formula & space group & case & theory & phononic part of the thermal conductivity for heat flow along the crystallographic a axis [W/m-K] & κ$_{ph}$ ∥ b [W/m-K] & c-axis lattice thermal conductivity [W/m-K] \\
\hline
ZnGaAlTe4 & I-4 & at 300 K & r2SCAN+rVV10 & 5.3 & 5.3 & 6.0 \\